Simulation summary

Calculations on Ni2Fe3Mn2 in I4mm with MACE-MPA-0 (machine-learned potential) yield an elastic modulus C44 of 131.4 GPa, a polycrystalline Poisson's ratio ν (Hill average) of 0.266, a longitudinal acoustic velocity (polycrystalline average) of 5.719 km s⁻¹, a transverse wave speed cT in a polycrystalline solid of 3.231 km s⁻¹ and a Debye temperature from elastic constants of 477.9 K. Calculations on Pt7AlGe2 in I4/mmm with PET-OMat-S (machine-learned potential) yield an elastic modulus C44 of 67.24 GPa, a polycrystalline Poisson's ratio ν (Hill average) of 0.358, a longitudinal acoustic velocity (polycrystalline average) of 4.107 km s⁻¹, a transverse wave speed cT in a polycrystalline solid of 1.930 km s⁻¹ and a Debye temperature from elastic constants of 255.3 K. With MACE-MPA-0 (machine-learned potential), we obtain for Ga2Au2LaSr in P-3m1 an elastic modulus C44 of 25.05 GPa, a polycrystalline Poisson's ratio ν (Hill average) of 0.279, a longitudinal acoustic velocity (polycrystalline average) of 3.128 km s⁻¹, a transverse wave speed cT in a polycrystalline solid of 1.731 km s⁻¹ and a Debye temperature from elastic constants of 196.6 K. Calculations on Al2CaC2 in P-3m1 with PET-OMAD-S (machine-learned potential) yield an elastic modulus C44 of 106.3 GPa, a polycrystalline Poisson's ratio ν (Hill average) of 0.169, a longitudinal acoustic velocity (polycrystalline average) of 9.325 km s⁻¹, a transverse wave speed cT in a polycrystalline solid of 5.886 km s⁻¹ and a Debye temperature from elastic constants of 823.7 K.